DFT results

## amorphous Hf33.33O66.67, zirconium at the hafnium position, site mean, Fermi energy at the valence band edge Ev, reference phases: hexagonal ω zirconium and hexagonal close-packed hafnium
r²SCAN results
remark: the same calculation in HSE06 failed its lab check; a learned potential made the glass
formation energy (charge +1): -0.10 eV
formation energy (charge 0): 0.16 eV
formation energy (charge -1): 4.30 eV